r2SCAN meta-GGA run on monoclinic Cu2 In2 S2 Se3 Zn1 in Cm finished: density ρ = 5.264 g/cc, mean nearest-neighbor separation = 2.381 Å, lattice parameter along the a axis = 20.85 Å, length of lattice vector b = 4.027 Å, c lattice constant = 5.645 Å, β (conventional cell) = 105.7 degrees
r2SCAN meta-GGA run on Mg6Ag3Zn in P21/m finished: mean Mg Bader volume = 7.4 Å3, mean Ag Bader volume = 35.3 Å3, mean Zn Bader volume = 35.4 Å3
r2SCAN meta-GGA run on rhombohedral Cd1 Mg3 S4 in R-3m (remark: without LO-TO splitting) finished: top zone-centre optical mode = 383 1/cm
HSE06 hybrid DFT run on Ba3W2O9 in C2/c finished: computed energy gap = 4.46 eV